DFT results

Compound	Space group	Method	Unit cell volume [Å³]	Number of formula units Z
SnSTe	#74	PBEsol	658.5	8